First-principles data

thallium tricyanomethanide in R$\bar{3}$c
functional: r2SCAN meta-GGA
density: 3.69 g/cm³
energy above competing phases: 383 meV/atom
cohesive energy: 5.49 eV/atom